DFT results

Formula & Symmetry & Method & Result \\
\hline
K$_2$Ba$_2$Pt$_3$ & #199 & r²SCAN & unit cell volume (Z = 4) 858.2 Å³ \\
Ru$_2$Ir & #63 & r²SCAN & unit cell volume 164.6 Å³; number of atoms in the cell 12 \\
CsTaTe3 & P63/mmc & GGA-PBEsol & unit cell volume 343.4 Å³; number of formula units Z 2 \\
Al$_2$PAs & #156 & DFT-LDA & unit cell volume 84.79 Å³; number of formula units Z 1 \\
Mg15BeO16 & P42/mmc & r²SCAN0 & unit cell volume 589.4 Å³; number of formula units Z 2 \\
La$_3$Al & #221 & r²SCAN+rVV10 & unit cell volume 121.5 Å³; number of formula units Z 1; volume per atom 30.38 Å³ \\
Sr$_2$MgCd$_3$ & #8 & DFT-LDA & unit cell volume 321.3 Å³; number of formula units Z 2 \\
ZrTeSe & #156 & optB88-vdW & unit cell volume (Z = 1) 86.79 Å³; volume per atom 28.93 Å³ \\
Ta$_2$NbWSe$_8$ & #2 & GGA-PBE & unit cell volume 263.8 Å³; number of atoms in the cell 12 \\
CuNbF8 & P2/c & r²SCAN+rVV10 & unit cell volume (20 atoms) 253.0 Å³ \\
Y2InHf2N5 & R-3m & SevenNet-l3i5 (machine-learned potential) & unit cell volume (hexagonal axes) 428.4 Å³; number of formula units Z 3 \\
TiAg & P4/mmm & r²SCAN & unit cell volume 33.60 Å³; number of atoms in the cell 2; volume per atom 16.80 Å³ \\